{"formula": "VCrAlC", "sg": "P-3m1", "xc": "r2SCAN", "C 2p orbital occupancy per atom": 3.2, "occupied C 2p band center relative to the Fermi level [eV]": -4.75}
{"formula": "WFe2", "sg": "Fd-3m", "xc": "SevenNet-l3i5 (machine-learned potential)", "remark": "without LO-TO splitting", "ω_max(Γ) [1/cm]": 343}